When LaAu4Al8Si [I4/mmm] is calculated with DFT-r2SCAN, the mean Bader atomic volume of lanthanum is 21.8 Å³, the mean Bader atomic volume of gold is 36.9 Å³, the mean Bader atomic volume of aluminum is 8.1 Å³ and the mean Bader atomic volume of silicon is 27.7 Å³. We ran DFT-r2SCAN on CrPt6Sn [P4/mmm] and found that its (Vxx − Vyy)/Vzz at the Cr site is 0.00, its zz component of the Sn electric-field-gradient tensor in its principal axis system is 0.99 ×10²¹ V/m² and its (Vxx − Vyy)/Vzz at the Sn site is 0.00. We ran DFT-PBEsol on Cr2AgS4 [C2/m] and found that its mean density of states in a window of roughly ±0.2 eV centred on EF is 0.397 states/eV per atom, its spin polarization near the Fermi level is 90.84 % and its highest spin moment of any atom is 2.463 μB. We ran r2SCAN+rVV10 on amorphous Si76Zr15Al9 oxide (remark: a learned potential made the glass; the cells have voids) and found that its average Al Born effective charge Z* is 2.66 e, its average O Born effective charge Z* is -1.73 e, its average Si Born effective charge Z* is 3.30 e and its average Zr Born effective charge Z* is 4.25 e.